r2SCAN gives the (100) surface of PdAgF4 (space group C2/m) (3.6 Å film) a density of states within about 0.2 eV of the Fermi level of 0.246 states/eV per atom. HSE06 gives alpha′-Ag3In (space group Pm-3m, No. 221) (+2.25% shear deformation between [001] and [110]) a density of states within about 0.2 eV of the Fermi level of 0.244 states/eV per atom, a mean Fermi velocity of 14.19 10⁵ m/s and a shear stress of 1.163 GPa. MS0 gives C1 Hf4 O3 (space group Pm-3m, No. 221) a density of states within about 0.2 eV of the Fermi level of 0.418 states/eV per atom. r2SCAN predicts that rutile-type WO2 (external pressure of 3 GPa) has a density of states within about 0.2 eV of the Fermi level of 0.290 states/eV per atom. HSE06 predicts that NbCo3Si5 (space group I-4m2) has a density of states within about 0.2 eV of the Fermi level of 0.237 states/eV per atom. BEEF-vdW predicts that Ge3 Ir4 Ti1 (space group I4/mmm, No. 139) has a density of states within about 0.2 eV of the Fermi level of 0.887 states/eV per atom. SG4 predicts that Hf2Ti4AgSb (space group Pm) has a density of states within about 0.2 eV of the Fermi level of 0.871 states/eV per atom. r²SCAN-L gives C2 Pb1 Si7 (space group Cm, No. 8) a density of states within about 0.2 eV of the Fermi level of 0.047 states/eV per atom. LDA predicts that Mn2Rh3Sb (space group P-3m1) (+3% biaxial strain in the (0001) plane) has a density of states within about 0.2 eV of the Fermi level of 0.641 states/eV per atom, a spin polarisation near the Fermi level of -8.54 % and a largest spin moment on one atom of 3.907 μB. r2SCAN gives the (100) facet of CrB-type LaGa (space group Cmcm, No. 63) (4.5 Å thick layer) a density of states within about 0.2 eV of the Fermi level of 1.172 states/eV per atom. vdW-DF-cx predicts that Al1 Cu2 Nb3 (space group P4/mmm, No. 123) has a density of states within about 0.2 eV of the Fermi level of 0.658 states/eV per atom. PBEsol gives Al1 Sr5 (space group R32, No. 155) (remark: doubtful: the average over energy may be far from the value at the Fermi level itself, and can even change the other way) a density of states within about 0.2 eV of the Fermi level of 1.275 states/eV per atom. r2SCAN gives ScPt2Zn (space group I4/mmm) (-2.25% uniaxial strain along [100], other dimensions held) a density of states within about 0.2 eV of the Fermi level of 0.273 states/eV per atom, a mean Fermi velocity of 7.854 10⁵ m/s, an energy relative to the unstrained cell of 6.254 meV/atom and a uniaxial stress, positive in tension of -5.726 GPa. rev-vdW-DF2 gives a two-dimensional crystal of Cl2 Fe1 (parallel bilayer, Cl-on-Fe stacking) a density of states within about 0.2 eV of the Fermi level of 0.804 states/eV per atom, a spin polarisation near the Fermi level of -100 %, a largest spin moment on one atom of 3.498 μB and a binding energy of the two layers of 0.229 J/m². HSE06 predicts that the (110) facet of Ba1 Cd1 (space group Pm-3m, No. 221) (14.7 Å thick layer) has a density of states within about 0.2 eV of the Fermi level of 0.650 states/eV per atom. LAK predicts that Co4 Fe3 Ge1 (space group P4/mmm, No. 123) has a density of states within about 0.2 eV of the Fermi level of 0.176 states/eV per atom, a spin polarisation near the Fermi level of 71.14 % and a largest spin moment on one atom of 3.183 μB.